r2SCAN predicts that Mg2TiIr5B2 (P4/mbm) has a unit cell volume of 263.6 Å³, a number of atoms in the cell of 20 and a volume per atom of 13.18 Å³.